crystal & space group & method & result \\
\hline
Fr₂RbEuF₆ & Fm3̄m, cubic & HSE06 & calculated bandgap energy 5.28 eV \\
NaFe₂GeN & Cmcm, orthorhombic & r2SCAN+DMFT at 600 K with a fixed double counting & magnetic-ion contribution to the states at the poorer edge of the DMFT gap (0 if there is no gap or a wide band sets it) 0.00 % \\
Gd3InO6 & R-3 & r2SCAN & √⟨u²⟩ per Cartesian component for Gd at 298 K 0.066 Å; √⟨u²⟩ per Cartesian component for In at 298 K 0.066 Å; √⟨u²⟩ per Cartesian component for O at 298 K 0.081 Å \\
Sc₃Ru₂ & P4/mmm, tetragonal & r2SCAN & calculated bandgap energy 0.00 eV \\